Simulation summary

crystal, symmetry, theory, ΔE_hull [meV atom⁻¹], cohesive energy per atom [eV/atom], N(EF) [per eV per atom], γ_band [mJ/(mol K²)], theoretical density [g cm⁻³], DFT+SOC formation energy [eV/atom]
ZrMn6Sn4Ge2, P6/mmm, r²SCAN, 34, 3.72, 0.80, 24.4, 7.71, -0.196
Sr2Au6GaSn, Pmmn, r²SCAN, 45, 3.57, 0.34, 8.0, 10.73, -0.551